1. PtNi3 [R-3m, rhombohedral]: BEEF-vdW net moment 2.29 μB/formula unit
2. Pd5GaBi [P4/mmm, tetragonal]: DFT-r2SCAN magnetic moment 0.00 μB/formula unit
3. LiFeP2O7 [P21]: DFT-PBEsol (remark: not the ground state) total spin moment 5.00 μB per formula unit
4. Ag2GeO3 [Cmc21]: DFT-r2SCAN total magnetic moment 0.00 μB/formula unit